Calculated properties

CsLaCdPo3 (Cmcm) by r²SCAN+rVV10 => absolute value of eQV_zz/h at the lanthanum nucleus 19.4 MHz, highest La NQR frequency 4.15 MHz, Vzz at the Cd nucleus -5.19 ×10²¹ V/m², η of the EFG at Cd 0.30
Er₂SiO₄Se (Pbcm, no. 57) by r2SCAN => highest polar longitudinal optical phonon frequency 1007 cm^-1
SbGaO₃ (Pcca, no. 54) by r2SCAN => calculated energy gap 2.0 eV
Al₂InZnY₄ (R3̄m, no. 166) by r2SCAN => shear modulus G 37.9 GPa, Young's modulus 95.2 GPa, negative ratio of transverse to axial strain 0.26, crystallographic density Dx 5.09 g/cc, K 64.9 GPa, universal anisotropy index (5G_V/GR + KV/KR − 6) 2.5
Pd₃Ca₂O₈ (C2/m, no. 12) by r2SCAN => Ca RMS displacement per axis at 0 K 0.046 Å, Pd RMS displacement per axis at 0 K 0.030 Å, O RMS displacement per axis at 0 K 0.054 Å
InAsS (P21/m), at 300 K by r²SCAN+rVV10 => third- to second-order force ratio F3/F2 in percent at classical thermal displacements 18, four-phonon scattering as a percentage of all scattering of heat-carrying phonons 30, percent of lattice heat conduction due to interband phonon tunneling 12
AlGa₃Pd₄Sr₂ (P4̄m2, no. 115) by r2SCAN => Vzz at the Sr nucleus 0.81 ×10²¹ V/m², η of the EFG at Sr 0.62, absolute value of eQV_zz/h at the strontium nucleus 6.01 MHz, highest Sr NQR frequency 0.969 MHz, Vzz at the Al nucleus -0.24 ×10²¹ V/m², η of the EFG at Al 0.00
Sn₂RhSc₈ (Immm, no. 71) by r2SCAN => bare plasma frequency ωpl 2.13 eV, r.m.s. Fermi speed 2.45 ×10⁵ m/s, ρλ 28.3 ×10⁻¹⁶ Ω m², lowest Drude plasma frequency 1.79 eV, max. plasma freq. 2.57 eV, ρλ product along the best axis 19.8 ×10⁻¹⁶ Ω m²
Li3RhO4 (Cmmm), +2% biaxial strain in the (010) plane by revPBE0 => maximum phonon frequency at Γ (simulation cell) 717.0 cm^-1, highest spin magnetic moment among all atomic sites 0.999 μ_B, energy difference ΔE with respect to the unstrained lattice 3.255 meV atom⁻¹, avg. in-plane stress (+ = tension) 2.825 GPa
ZnNa₄P₂ (R3̄m, no. 166) by HSE06 => maximum phonon frequency at Γ (simulation cell) 417.5 cm^-1
yttrium tetraboride (P4/mbm, no. 127), (101) slab, 5.2 Å film by optB88-vdW (remark: doubtful: it includes the strain energy of another functional's geometry) => surface energy per unit area 2.6 J m-2